DFT results

At the DFT (LDA) level, BIn2NP2 [Cm] shows a unit cell volume of 199.8 Å³ and a number of atoms in the cell of 12.
At the PET-OMAD-S (machine-learned potential) level, Ni3Pb2Se2 shandite shows a unit cell volume (hexagonal axes, Z = 3) of 382.7 Å³ and a volume per atom of 18.22 Å³.
According to DFT (LDA), CsH2KO2 [P1] (remark: doubtful: it relaxed to a cell whose proportions differ from the given one's by over 8%) has a unit cell volume (6 atoms) of 85.30 Å³ and a volume per atom of 14.22 Å³.
According to DFT-r2SCAN, BaSrRh4Ge2As2 [Amm2] has a unit cell volume of 415.5 Å³ and a number of formula units Z of 2.
At the MACE-MPA-0+D3(BJ) (machine-learned potential) level, LuInAl2O6 [Cm] shows a unit cell volume of 241.8 Å³, a number of atoms in the cell of 20 and a volume per atom of 12.09 Å³.
According to SevenNet-l3i5+D3(BJ) (machine-learned potential), MgTiO3 [P4mm] has a unit cell volume of 62.27 Å³ and a number of formula units Z of 1.
According to r2SCAN+rVV10, Dy12Ge5S28 [P1] has a unit cell volume (45 atoms) of 948.1 Å³.
At the DFT (LDA) level, AuTiZn2 [P4/mmm] shows a unit cell volume (4 atoms) of 59.26 Å³.
At the DFT-PBEsol level, CoMgMnPt [P-43m] shows a unit cell volume of 211.7 Å³ and a number of atoms in the cell of 16.
At the r2SCAN+U level, BaCuO2Tl [Pnma] shows a unit cell volume (20 atoms) of 413.2 Å³.
According to PET-OMAD-S (machine-learned potential), Cu2MgSe4Si [I-42m] has a unit cell volume (16 atoms) of 344.8 Å³.
At the PET-OMAD-S (machine-learned potential) level, BiZr [P4/nmm] shows a unit cell volume of 97.44 Å³, a number of atoms in the cell of 4 and a volume per atom of 24.36 Å³.
At the DFT-r2SCAN level, GaGe4Ni2Sc4 [C2/m] shows a unit cell volume of 367.6 Å³, a number of formula units Z of 2 and a volume per atom of 16.71 Å³.
At the DFT-r2SCAN level, LuScS3 [Pnma] shows a unit cell volume (Z = 4) of 414.6 Å³.
At the DFT-r2SCAN level, Bi2OSr5Te [P4/mmm] shows a unit cell volume (Z = 1) of 301.7 Å³.
At the DFT-PBEsol level, GeP4Pb2Si [I-4] shows a unit cell volume of 357.7 Å³ and a number of formula units Z of 2.